Computed values

r2SCAN + spin-orbit coupling predicts that perovskite zinc metagermanate (No. 62) has a SOC-induced valence-band spin splitting of 0.00 meV, a linear-in-k valence-band spin-splitting parameter of 0.00 eV Å, a CB spin splitting of 0.00 meV and a spin-splitting parameter α of the conduction band of 0.00 eV Å.